DFT results

1. Sr2NiIrO6 (P4/m): DFT (r2SCAN) (remark: the magnetic order is undecided) largest atomic moment 1.34 μB, magnetisation 0.00 T, size of the spin polarisation at Fermi level 0.0 %, lead of parallel spins over the best other order -4 meV per magnetic atom